Computed values

| Formula | Space group | Case | Theory | Result |
|---|---|---|---|---|
| ordered TiNiGe0.5Si0.5 | #160 | on the lattice of Ti2Pt2GeSi | r²SCAN | lowest optical phonon at the zone centre (negative if imaginary) 79.10 cm⁻¹ |
| LiSnCO7P | #11 | - | r²SCAN | electron density of states mass 0.76 m_e; effective density of conduction states at 300 K 1.7e+19 per cm³; distance to the next conduction band 0.84 eV; hole mass 14 m_e; hole density of states mass 20 m_e; effective density of valence states at 300 K 2.2e+21 per cm³ |